Simulation summary

1. In₂Li₂SiS₆ (space group Cc): r2SCAN meta-GGA (remark: signs depend on the cell's orientation) piezoelectric modulus d31 0.6 pC/N, piezoelectric modulus d32 3.1 pC/N, piezoelectric modulus d33 -4.5 pC/N, piezoelectric modulus d35 -3.4 pC/N
2. MoHf₃B₄ (space group Pm): r2SCAN meta-GGA interband imaginary permittivity ε″ at 0.5 eV 36, interband imaginary permittivity ε″ at 0.75 eV 30, interband imaginary permittivity ε″ at 1 eV 22, interband imaginary permittivity ε″ at 1.25 eV 19, interband imaginary permittivity ε″ at 1.5 eV 19, interband imaginary permittivity ε″ at 2 eV 18
3. AgTiO₅As (space group C2/c): r2SCAN meta-GGA 11 component of the elastic stiffness tensor in Voigt notation 126 GPa, 12 component of the elastic stiffness tensor in Voigt notation 85.9 GPa, 13 component of the elastic stiffness tensor in Voigt notation 60.1 GPa, 22 component of the elastic stiffness tensor in Voigt notation 226 GPa, 23 component of the elastic stiffness tensor in Voigt notation 89.9 GPa, 33 component of the elastic stiffness tensor in Voigt notation 217 GPa
4. K₃B₁₂H₁₂I (space group R3̄m), hole carriers: r2SCAN + spin-orbit coupling Seebeck coefficient α for a doping density of 1e+18/cm³ at 900 K 773 uV/K, Seebeck coefficient α for a doping density of 1e+19/cm³ at 900 K 575 uV/K, Seebeck coefficient α for a doping density of 1e+20/cm³ at 900 K 376 uV/K, Seebeck coefficient α for a doping density of 1e+21/cm³ at 900 K 174 uV/K